crystal & symmetry & theory & result \\
\hline
delta-NbNi$_3$ & - & r²SCAN & interband ε$_2$ at 0.5 eV 39; interband ε$_2$ at 0.75 eV 34; interband ε$_2$ at 1 eV 32; interband ε$_2$ at 1.25 eV 36; interband ε$_2$ at 1.5 eV 35; interband ε$_2$ at 2 eV 34 \\
Sr2MgAg4Al3 & P-4m2 & r²SCAN & interband ε$_2$ at 0.5 eV 79; interband ε$_2$ at 0.75 eV 37; interband ε$_2$ at 1 eV 26; interband ε$_2$ at 1.25 eV 26; interband ε$_2$ at 1.5 eV 18; interband ε$_2$ at 2 eV 9.9 \\
IrNi$_2$Sc$_4$ & R$\bar{3}$m & r²SCAN & interband ε$_2$ at 3 eV 9.8; interband ε$_2$ at 5 eV 9.3 \\
Co$_3$MnN & Pm$\bar{3}$m & r²SCAN & interband ε$_2$ at 0.5 eV 11; interband ε$_2$ at 0.75 eV 12; interband ε$_2$ at 1 eV 16; interband ε$_2$ at 1.25 eV 17; interband ε$_2$ at 1.5 eV 17; interband ε$_2$ at 2 eV 17 \\
Fe$_2$MnV$_3$ & P4/mmm & r²SCAN & interband ε$_2$ at 3 eV 25; interband ε$_2$ at 5 eV 10 \\
CoIr & P4/mmm & r²SCAN & interband ε$_2$ at 0.5 eV 141; interband ε$_2$ at 0.75 eV 119; interband ε$_2$ at 1 eV 89; interband ε$_2$ at 1.25 eV 69; interband ε$_2$ at 1.5 eV 53; interband ε$_2$ at 2 eV 37 \\
HgNaPd & Imma & r²SCAN & interband ε$_2$ at 0.5 eV 39; interband ε$_2$ at 0.75 eV 20; interband ε$_2$ at 1 eV 17; interband ε$_2$ at 1.25 eV 23; interband ε$_2$ at 1.5 eV 25; interband ε$_2$ at 2 eV 13 \\
Ag$_8$Ga$_3$In$_2$ & P2/m & r²SCAN & interband ε$_2$ at 0.5 eV 155; interband ε$_2$ at 0.75 eV 78; interband ε$_2$ at 1 eV 46; interband ε$_2$ at 1.25 eV 35; interband ε$_2$ at 1.5 eV 30; interband ε$_2$ at 2 eV 17 \\
CaMg$_3$ & Cmcm & r²SCAN & interband ε$_2$ at 3 eV 3.3; interband ε$_2$ at 5 eV 2.2 \\
Au$_4$Ga$_2$ScY & R$\bar{3}$m & r²SCAN & interband ε$_2$ at 0.5 eV 60; interband ε$_2$ at 0.75 eV 61; interband ε$_2$ at 1 eV 45; interband ε$_2$ at 1.25 eV 33; interband ε$_2$ at 1.5 eV 25; interband ε$_2$ at 2 eV 12 \\
La$_3$Si$_4$ & Cmcm & r²SCAN & interband ε$_2$ at 3 eV 14; interband ε$_2$ at 5 eV 9.6 \\
IrPd$_2$Se$_2$ & Ibam & r²SCAN & interband ε$_2$ at 3 eV 13; interband ε$_2$ at 5 eV 5.5 \\
BaNiRhSn$_2$ & I$\bar{4}$m2 & r²SCAN & interband ε$_2$ at 0.5 eV 32; interband ε$_2$ at 0.75 eV 21; interband ε$_2$ at 1 eV 14; interband ε$_2$ at 1.25 eV 19; interband ε$_2$ at 1.5 eV 11; interband ε$_2$ at 2 eV 13 \\
Ag$_3$Ba$_2$Bi$_4$Zn & P$\bar{4}$m2 & r2SCAN+rVV10 & interband ε$_2$ at 3 eV 13; interband ε$_2$ at 5 eV 6.0 \\
AlMnNiPd & I$\bar{4}$m2 & r²SCAN & interband ε$_2$ at 3 eV 10; interband ε$_2$ at 5 eV 7.0 \\
Rh$_2$Si$_3$Y$_3$ & Cmcm & r²SCAN & interband ε$_2$ at 0.5 eV 29; interband ε$_2$ at 0.75 eV 33; interband ε$_2$ at 1 eV 26; interband ε$_2$ at 1.25 eV 23; interband ε$_2$ at 1.5 eV 22; interband ε$_2$ at 2 eV 15 \\
Ca$_2$CuZn$_3$ & Fmmm & r²SCAN & interband ε$_2$ at 3 eV 4.0; interband ε$_2$ at 5 eV 4.4 \\
Zr6TiBi2 & P-62m & r²SCAN & interband ε$_2$ at 3 eV 15; interband ε$_2$ at 5 eV 10 \\
Bi$_4$PdPt$_2$ & C2/m & r2SCAN+rVV10 & interband ε$_2$ at 3 eV 11; interband ε$_2$ at 5 eV 6.2 \\
Ir$_9$RhW$_2$ & P4/mmm & r²SCAN & interband ε$_2$ at 3 eV 28; interband ε$_2$ at 5 eV 11 \\
AlScYZn & F$\bar{4}$3m & r²SCAN & interband ε$_2$ at 3 eV 15; interband ε$_2$ at 5 eV 6.3 \\
Y3Ir2PdIn2Sn & Amm2 & r²SCAN & interband ε$_2$ at 3 eV 14; interband ε$_2$ at 5 eV 7.3 \\
Y5GeTe5 & C2/m & r2SCAN+rVV10 & interband ε$_2$ at 3 eV 8.5; interband ε$_2$ at 5 eV 8.5 \\
Mg$_4$Sr & I4/m & r²SCAN & interband ε$_2$ at 0.5 eV 50; interband ε$_2$ at 0.75 eV 62; interband ε$_2$ at 1 eV 66; interband ε$_2$ at 1.25 eV 45; interband ε$_2$ at 1.5 eV 32; interband ε$_2$ at 2 eV 11 \\
HoPdGa$_2$ & No. 63 & r²SCAN & interband ε$_2$ at 0.5 eV 34; interband ε$_2$ at 0.75 eV 26; interband ε$_2$ at 1 eV 30; interband ε$_2$ at 1.25 eV 32; interband ε$_2$ at 1.5 eV 23; interband ε$_2$ at 2 eV 17 \\
SbY$_6$Zn$_2$ & Immm & r²SCAN & interband ε$_2$ at 3 eV 9.5; interband ε$_2$ at 5 eV 6.2 \\
Mn$_2$O$_9$RhSr$_3$ & P$\bar{3}$m1 & r2SCAN+U & interband ε$_2$ at 3 eV 2.1; interband ε$_2$ at 5 eV 3.1 \\
EuCo$_2$P$_2$ & No. 139 & r²SCAN & interband ε$_2$ at 3 eV 6.6; interband ε$_2$ at 5 eV 9.0 \\
AsLi$_3$Pt$_2$ & I4$_1$/amd & r²SCAN & interband ε$_2$ at 0.5 eV 44; interband ε$_2$ at 0.75 eV 29; interband ε$_2$ at 1 eV 32; interband ε$_2$ at 1.25 eV 22; interband ε$_2$ at 1.5 eV 31; interband ε$_2$ at 2 eV 22 \\
CaCuIn5 & P4/mmm & r²SCAN & interband ε$_2$ at 3 eV 9.5; interband ε$_2$ at 5 eV 3.9 \\
U2AsON & P3m1 & r²SCAN & interband ε$_2$ at 0.5 eV 31; interband ε$_2$ at 0.75 eV 26; interband ε$_2$ at 1 eV 13; interband ε$_2$ at 1.25 eV 8.1; interband ε$_2$ at 1.5 eV 6.6; interband ε$_2$ at 2 eV 8.2 \\
C$_2$La$_2$Se & C2/c & r²SCAN & interband ε$_2$ at 3 eV 3.3; interband ε$_2$ at 5 eV 5.6 \\